Crystal, Symmetry, Method, Result
film of Pbam Bi2Al4O9(001) on I4/mmm Sr3Ti2O7(001), -, r2SCAN+rVV10 with HSE06 band edges, valence band offset ΔEv (positive if lower in Sr3Ti2O7) -0.186 eV; conduction band offset ΔEc (positive if lower in Sr3Ti2O7) 0.221 eV
FrNiVF6, Imma, r2SCAN+U, occupation n_3d per Ni atom 8.1; centre of gravity of the occupied Ni 3d states with respect to the top of the valence band -3.04 eV; occupation n_3d per V atom 2.9; centre of gravity of the occupied V 3d states with respect to the top of the valence band -2.25 eV; occupation n_2p per F atom 5.7; centre of gravity of the occupied F 2p states with respect to the top of the valence band -4.70 eV